First-principles data

Q: What does r2SCAN meta-GGA give for AuIn3Sc4 (P4/mmm, tetragonal)?
A: The average Sc Bader charge is 1.37 e, the average Au Bader charge is -1.69 e and the average In Bader charge is -1.27 e.